* Ba$_4$PbTi$_2$SnO$_{12}$ (P4/mmm, tetragonal): DFT-HSE06 calculated E$_{gap}$ with SO coupling 2.95 eV
* ordered In0.5Al0.5N (I-42d), Tb-on-In substitution, μi fixed by the host's decomposition phases: r2SCAN with HSE06 band edges E$_f$(q = +2, E$_F$ = E$_{VBM}$) 1.80 eV, E$_f$(q = +1, E$_F$ = E$_{VBM}$) 0.81 eV, E$_f$(q = 0, E$_F$ = E$_{VBM}$) 0.95 eV